When Ba2Zn2Sb2O [P63/mmc] is calculated with DFT (r2SCAN), the unit cell volume (14 atoms) is 371.1 Å³.
We ran r2SCAN+U on MnNpF6 [Fm-3m] and found that its unit-cell volume (32 atoms) is 625.6 Å³.
We ran DFT-PBEsol on Mg2AuZn3 [R-3m] and found that its cell volume (hexagonal axes) is 294.5 Å³ and its number of formula units Z is 3.
We ran hybrid DFT (HSE06) on Ba2CdAs2 [Ibam] and found that its unit cell volume (Z = 4) is 655.4 Å³ and its volume per atom is 32.77 Å³.
When WC-type MoN [P-6m2] is calculated with DFT (r2SCAN), the unit-cell volume (2 atoms) is 20.15 Å³.
We ran r2SCAN+rVV10 on LiMoNS [Cm] and found that its volume of the unit cell is 188.2 Å³ and its number of formula units Z is 4.
When SrSe4 [C2/c] is calculated with DFT-PBEsol, the conventional cell volume is 506.8 Å³ and the number of formula units Z is 4.
When YScPt2 [P4/mmm] is calculated with DFT-PBEsol, the conventional cell volume (4 atoms) is 75.52 Å³.